Task: estimate the r2SCAN+rVV10 result for Na2TeCl6 in R-3.
Answer: single-layer electron affinity 4.16 eV, layer thickness between outermost atomic planes 2.90 Å, layer strain upon isolation from the bulk 0.0 %, interlayer d-spacing of the bulk 5.78 Å and shortest interlayer contact distance d_min 3.70 Å

Task: estimate the r2SCAN+rVV10 result for PdTe2 (palladium ditelluride) in P-3m1.
Answer: single-layer electron affinity 4.49 eV, layer thickness between outermost atomic planes 2.80 Å, layer strain upon isolation from the bulk -2.3 %, interlayer d-spacing of the bulk 5.16 Å and shortest interlayer contact distance d_min 3.36 Å

Q: What does r2SCAN+rVV10 give for Sn2Sb2Se5 in P-3m1?
A: The single-layer electron affinity is 4.81 eV, the layer thickness between outermost atomic planes is 13.85 Å, the layer strain upon isolation from the bulk is -0.2 %, the interlayer d-spacing of the bulk is 16.60 Å and the shortest interlayer contact distance d_min is 3.65 Å.

Q: What does r2SCAN+rVV10 give for Re2RbO2F9 in P2/c?
A: The single-layer electron affinity is 4.92 eV, the layer thickness between outermost atomic planes is 7.11 Å, the interlayer d-spacing of the bulk is 6.94 Å and the shortest interlayer contact distance d_min is 2.89 Å.

Task: estimate the r2SCAN+rVV10 result for ordered W0.5Mo0.5Te2 in Cmm2.
Answer: single-layer electron affinity 3.81 eV, layer thickness between outermost atomic planes 3.59 Å, interlayer d-spacing of the bulk 7.26 Å and shortest interlayer contact distance d_min 4.07 Å